| crystal | symmetry | method | result |
|---|---|---|---|
| YZrO2N | R3m, #160 | r2SCAN | unit cell volume (hexagonal axes) 211.5 Å³; number of formula units Z 3 |
| Ti3MoRu2 | P-3m1 | MACE-MPA-0 (machine-learned potential) | unit cell volume (12 atoms) 178.0 Å³; volume per atom 14.83 Å³ |
| tetragonal ZrOS | P4/nmm, #129 | PBE | cell volume (Z = 2) 83.35 Å³; volume per atom 13.89 Å³ |
| C4H8N2OS | P21/c | rVV10 | cell volume V 613.7 Å³; number of formula units Z 4 |
| YI3 (yttrium iodide) | R-3, #148 | rev-vdW-DF2 | cell volume V (hexagonal axes, Z = 6) 1011 Å³ |
| Ca4Cr2O7 (calcium chromium oxide) | Cmce, #64 | PBE+U | cell volume V 673.9 Å³; number of formula units Z 4 |
| ordered Mg0.5Zn0.5GeO3 | R3, #146 | MACE-MPA-0 (machine-learned potential) | unit-cell volume (hexagonal axes) 306.3 Å³; number of atoms in the cell 30 |
| KLaPaS4 | Imma | r²SCAN+rVV10 | conventional cell volume (28 atoms) 886.8 Å³; volume per atom 31.67 Å³ |